We ran r2SCAN meta-GGA on Sr2ScPaO6 (space group P21/c) and found that its distance to the next valence band is 0.00 eV.
When LaSeS (space group I4/mmm) is calculated with r2SCAN meta-GGA, the plasma frequency is 5.07 eV, the rms Fermi velocity is 12.2 ×10⁵ m/s, the resistivity times mean free path is 24.1 ×10⁻¹⁶ Ω m², the lowest plasma frequency is 0.61 eV, the highest plasma frequency is 6.19 eV and the resistivity times mean free path along best axis is 16.3 ×10⁻¹⁶ Ω m².
We ran r2SCAN+rVV10 on C6H16CaN14O10 (space group P-1) and found that its nearest neighbours (O–H) is 0.97 Å, its nearest neighbours (N–N) is 1.28 Å, its nearest neighbours (C–N) is 1.31 Å, its nearest neighbours (C–O) is 1.34 Å and its nearest neighbours (Ca–O) is 2.31 Å.
We ran r2SCAN+rVV10 on amorphous Zr58Si23Ti19 oxide (remark: a learned potential made the glass; this method failed its lab check; its conductivities tend to be low) and found that its Allen-Feldman thermal conductivity (600 K) is 1.08 W/(m K).
When As at the N position (6-fold site) in TaLaN₂O (space group Fmm2, No. 42) (1 in 16) is calculated with N12 (remark: doubtful: it includes the strain energy of another functional's geometry), the substitution energy is 3.43 eV.
We ran r2SCAN meta-GGA on GaCo₃Hf₂ (space group P6₃/mmc, No. 194) and found that its interband ε2 (3 eV) is 16 and its interband ε2 (5 eV) is 8.7.
When ZnCaSrSi₃ (space group Fmmm, No. 69) is calculated with r2SCAN meta-GGA, the states at the Fermi level is 0.37 per eV per atom.
We ran HSE06+SOC on the junction between InP₀.₉₃₇₅Sb₀.₀₆₂₅ and InAs₀.₂₅P₀.₇₅ grown on InP(001) and found that its electron barrier from the first layer into the second is -0.0503 eV, its hole barrier from the first layer into the second is 0.0310 eV, its calculated first layer's gap is 1.11 eV and its calculated second layer's gap is 1.09 eV.
When Al3PAsSb (space group C222) is calculated with DFT (PBEsol), the longitudinal speed of sound in a polycrystal is 5.740 km/s, the transverse speed of sound in a polycrystal is 3.206 km/s and the elastic Debye temperature is 368.9 K.
When TaBiBa₄O₈ (space group Cmmm, No. 65) is calculated with BEEF-vdW (remark: doubtful), the mean electron effective mass is 0.61 electron masses.
When Al₈Fe₄Sr (space group I4/mmm, No. 139) is calculated with r2SCAN meta-GGA, the mean Bader basin volume (Sr) is 16.5 Å³, the mean Bader basin volume (Fe) is 19.1 Å³ and the mean Bader basin volume (Al) is 13.3 Å³.
When an atomically thin sheet of PbAt₂ (space group R3̄m, No. 166) (1 layer) is calculated with HSE06 hybrid DFT, the surface ionization energy is 6.37 eV.